Computed values

Within RPBE, Ni2Mo3O8 in P63mc is found to have an enthalpy of formation of -1.39 eV atom⁻¹.
Within r²SCAN, Al2Ti5C2N in R-3m is found to have an enthalpy of formation of -1.04 eV atom⁻¹.
Sr4Zn3HgAs4 in P1 was studied in r²SCAN, where its enthalpy of formation equals -0.90 eV atom⁻¹.
Within PBE+D3, CdK3B5O10 in P21/c is found to have an enthalpy of formation of -2.27 eV atom⁻¹.
Within r²SCAN, InCuRhTi in F-43m is found to have an enthalpy of formation of -0.43 eV atom⁻¹.
Within r2SCAN+rVV10, Bi2Ca4O in P21/m is found to have an enthalpy of formation of -1.66 eV atom⁻¹.
calcium difluoride in Fm-3m was studied in PET-MAD (a learned potential that was trained on r2SCAN), at its own relaxed structure and not DFT's, where its enthalpy of formation equals -4.26 eV atom⁻¹. When it is measured, the formation enthalpy is -1215 kJ/mol (298.15 K).
Within r²SCAN, Ti3AlCa4Si4O19F in P-1 is found to have an enthalpy of formation of -3.35 eV atom⁻¹.
Within r²SCAN, CuGa5S8 in C2 is found to have an enthalpy of formation of -0.79 eV atom⁻¹.
Within r²SCAN, calcium tungsten oxide in P21/c is found to have an enthalpy of formation of -2.73 eV atom⁻¹. In the lab, CaWO4 (scheelite, I41/a) shows a formation enthalpy of -1645.2 kJ/mol (298.15 K).
Within r²SCAN, KNa3WO5 in C2/m is found to have an enthalpy of formation of -2.17 eV atom⁻¹.
Within r2SCAN+U, DyCu4In3O8 in R-3m is found to have an enthalpy of formation of -1.72 eV atom⁻¹.
Rh2LaB2N in I4/mmm was studied in LDA (remark: doubtful: it includes the strain energy of another functional's geometry), where its enthalpy of formation equals -1.09 eV atom⁻¹.
Within TPSS, Rb3AgF4 in Immm (remark: doubtful: it includes the strain energy of another functional's geometry) is found to have an enthalpy of formation of -2.18 eV atom⁻¹.
Within r2SCAN+rVV10, In2YLaSe4 in P2/m is found to have an enthalpy of formation of -1.51 eV atom⁻¹.
Within HSE06, SnCdRbKCl6 in R3 is found to have an enthalpy of formation of -1.53 eV atom⁻¹.
Sn2HfO6 in Pbcn was studied in r2SCAN+rVV10, where its enthalpy of formation equals -2.56 eV atom⁻¹.
Within N12, Cd2ZnSTe2 in P3m1 is found to have an enthalpy of formation of -0.35 eV atom⁻¹.
Within r²SCAN, Zr3FeSe6 in R-3 is found to have an enthalpy of formation of -1.35 eV atom⁻¹.
Within PBEsol, Ir9MoV2 in P4/mmm is found to have an enthalpy of formation of -0.42 eV atom⁻¹.
Ga10CdO16 in R3m was studied in r²SCAN, where its enthalpy of formation equals -1.98 eV atom⁻¹.
A freestanding sheet of LiC12 was studied in r2SCAN+rVV10 (remark: doubtful: it includes the strain energy of another functional's geometry), where its enthalpy of formation equals -0.05 eV atom⁻¹.
HgCu2SiS4 in I-42m was studied in r²SCAN, where its enthalpy of formation equals -0.49 eV atom⁻¹.
InAgBa2O4 in P4/mmm was studied in r²SCAN, where its enthalpy of formation equals -2.06 eV atom⁻¹.